Simulation summary

HfBa3P3 (space group P2_1/c, no. 14) by r2SCAN+rVV10 -> Vzz at the Hf nucleus -11.8 ×10²¹ V/m², asymmetry parameter of the electric field gradient at Hf 0.92, Hf quadrupolar coupling constant CQ (absolute value) 966 MHz, position of the highest-frequency peak in the hafnium NQR spectrum 188 MHz
tetragonal TiBaO3, Mo_Ti defect by r2SCAN with HSE06 band edges (remark: further charges may be stable; By its imaginary polar vibration the perfect crystal would distort at 0 K, and these numbers are for the undistorted form) -> unpaired-spin count for q = +2 0.00, unpaired-spin count for q = +1 1, unpaired-spin count for q = -1 3
BiTaF8 (space group P21/m), holes by r2SCAN+SOC (remark: The holes are so heavy that they may hop rather than move in bands, which the calculation assumes) -> maximum power factor per unit relaxation time (PF/τ) at 300 K 9.6 ×10¹⁰ W/(m K² s), maximum power factor per unit relaxation time (PF/τ) at 600 K 18 ×10¹⁰ W/(m K² s), maximum power factor per unit relaxation time (PF/τ) at 900 K 22 ×10¹⁰ W/(m K² s)
PdNiSrO4 (space group Imma, no. 74) by r2SCAN+U -> net spin moment 0.3 μ_B/atom
Al3NiZr2 (space group R-3m, no. 166), (21-31) slab, non-spin-polarized by DFT (PBEsol) -> WF 3.9 eV
film of cubic ThTe(100) on monoclinic InGa3N4(010) [wurtzite (11-20)] by r2SCAN+rVV10 -> shortest interfacial contact distance 2.17 angstrom, interface dipole barrier -0.53 eV
tetragonal SnO by r2SCAN with the gap of HSE06, with independent particles -> k_film(365 nm) 0.88, real part of the film's complex refractive index at 365 nm 3.64
Ca2Cs3H7 (space group Cmmm, no. 65) by r2SCAN+rVV10 -> E_hull 16 meV/atom, atomisation energy per atom 2.41 eV atom⁻¹, density ρ 3.20 g/cm^3